First-principles data

formula; symmetry; theory; ⟨ωp⟩ [eV]
ZrPdSi; Pnma; r2SCAN, from the Fermi surface; 1.05
CaCu5-type ThNi5; -; r2SCAN, from the Fermi surface; 3.70
WReFe; P3m1; r2SCAN, from the Fermi surface; 5.51
CuHf2Te6; Pm; r2SCAN+rVV10, from the Fermi surface; 3.88
Zr2CuSi4; Cmcm; r2SCAN, from the Fermi surface; 3.34
K2SrAu3Sb3; P63/mcm; r2SCAN+rVV10, from the Fermi surface; 3.58
Na2NiRuAs2; P4/nmm; r2SCAN, from the Fermi surface; 3.54
Y4Ir4B7; P1; r2SCAN, from the Fermi surface; 1.88
CoGa3; P42/mnm; r2SCAN, from the Fermi surface; 2.53
L12 Fe3Ga; Pm-3m; r2SCAN, from the Fermi surface; 3.73
BaMo3As3; P63/m; r2SCAN+rVV10, from the Fermi surface; 1.83
CaRhIn; Pnma; r2SCAN, from the Fermi surface; 4.25
Pd3TlPbS2; R-3m; r2SCAN, from the Fermi surface; 3.14
β-PdBi2; -; r2SCAN+rVV10, from the Fermi surface; 6.46
V2FeH2; I4/mmm; r2SCAN, from the Fermi surface; 2.48
ZrTaTe6; P-1; r2SCAN+rVV10, from the Fermi surface; 4.24